Calculations on the manganese iridium selenide MnIr2Se4 (C2/m, monoclinic) with r2SCAN yield a formation energy of -0.48 eV/atom.
With HSE06, we obtain for ZnCo2O4 (Fd-3m) (no spin) a formation energy of -1.47 eV/atom.
With RPA, we obtain for HgF (I4/mmm) (on the r2SCAN+rVV10 structure) a formation energy of -1.25 eV/atom. Experimentally, it has a formation enthalpy of -497 kJ/mol for Hg2F2 (298 K).
Calculations on the magnesium bismuth antimonide Mg5BiSb2 (Immm, orthorhombic) with r2SCAN+rVV10 yield a formation energy of -0.30 eV/atom.
Calculations on Au2TiAl intermetallic (P4/mmm, tetragonal) with optB88-vdW (remark: doubtful: it includes the strain energy of another functional's geometry) yield a formation energy of -0.41 eV/atom.
Calculations on the copper manganese vanadium oxide CuMnVO4 (Cmcm, orthorhombic) with r2SCAN+U+rVV10 yield a formation energy of -1.94 eV/atom.
With r2SCAN+U, we obtain for the francium thallium iron fluoride Fr2TlFeF6 (Fm-3m, cubic) a formation energy of -2.70 eV/atom.
With HSE06+D3, we obtain for ordered W0.25Mo0.75Se2 (P-6m2, hexagonal) a formation energy of -0.73 eV/atom.